Q: What does DFT-r2SCAN give for Rb2NaRhF6 (space group Fm-3m)?
A: The conduction-band effective mass is 2.06 m_e.

Task: estimate the DFT-PBEsol result for hcp Cd (space group P63/mmc).
Answer: frequency of the lowest Γ-point optical mode (negative values denote imaginary frequencies) 36.88 cm-1

Q: What does PBE+D3(BJ) give for a 2D sheet of ZrTe2 (space group P-3m1) (2-layer-thick film)?
A: The cleavage energy E_cl is 0.60 J/m².

Task: estimate the DFT-PBE result for BeZnS2 (space group P3m1) ((0001)-plane biaxial strain: +3%).
Answer: volume 18.1 Å³/atom

Q: What does DD-RSH-CAM with spin-orbit coupling give for K3SeS2 (space group P31m)?
A: The calculated band gap is 3.50 eV.

Task: estimate the DFT-r2SCAN result for Hf2TiO3 (space group P-62m).
Answer: mass per unit volume 10.57 g/cm³, cohesion energy 7.07 eV atom⁻¹ and DOS at the Fermi level 0.027 per eV per atom

Q: What does DFT-r2SCAN give for Ca5Y4O11 (space group C2/m)?
A: The formation enthalpy is -3.49 eV atom⁻¹.

Q: What does rev-vdW-DF2 give for GeMo2Te5 (space group P3m1)?
A: The magnetic moment per atom is 0.00 μB per atom.

Task: estimate the DFT-PBE result for ZnO (+1.6% equibiaxial strain in (0001), other strain components zero).
Answer: calculated min. direct gap 0.788 eV
When unstrained ZnO (hexagonal, P63mc) is measured, the band gap is 3.35 eV.

Task: estimate the r2SCAN+rVV10 result for VO2(ClO2) (space group P2_1).
Answer: calculated band gap 1.62 eV

Task: estimate the PBEsol, from the optical spectrum result for Y2SbTe5 (space group Amm2) (wavelength: 800, thickness: 10).
Answer: intraband plasma frequency 4.53 eV

Q: What does r2SCAN+rVV10 give for HgZnPo2 (space group I-42d)?
A: The mass per unit volume is 8.28 g/cm³, the E_hull (compound itself excluded from the hull) is 15 meV atom⁻¹, the cohesion energy is 1.97 eV atom⁻¹ and the DOS at the Fermi level is 0.01 per eV per atom.

Task: estimate the optB86b-vdW result for InNb2CS2 (space group P-3m1).
Answer: volume 17.7 Å³/atom

Task: estimate the r2SCAN+U result for Li4Fe3WO8 (space group C2).
Answer: mass per unit volume 5.47 g/cm³ and E_hull (compound itself excluded from the hull) 58 meV atom⁻¹

Task: estimate the PBEsol+DMFT at 600 K with U = 6.5 eV result for Ca2MnO3 (space group P-3m1) (u: 6.5, double counting: following, kelvin: 600).
Answer: magnetic-ion contribution to the states at the poorer edge of the DMFT gap (0 if there is no gap or a wide band sets it) 16 %

Q: What does DFT-r2SCAN give for NaTaNbSe4 (space group P3m1)?
A: The √⟨v_F²⟩ is 3.01 10⁵ m/s and the r2SCAN mean in-plane plasma frequency ω_p,∥ is 2.72 eV.